At the r2SCAN level, V3Ge (vanadium germanide) in P4/mmm shows a lattice constant a of 3.986 Å, a lattice constant c of 3.353 Å, a density of 7.028 g/cm³ and a mean distance to the nearest neighbour of 2.604 Å.

At the r2SCAN level, cobalt-site ruthenium (Ru_{Co}) (site 1 of 2) in Ca2Co3O8 (calcium cobalt oxide) in C2/m (site fraction 1/6) shows a lattice constant a of 10.93 Å, a lattice constant b of 5.762 Å, a lattice constant c of 4.962 Å, a mean distance from the doped site to its 6 nearest neighbours of 1.946 Å and a change in volume per atom of 2.662 %.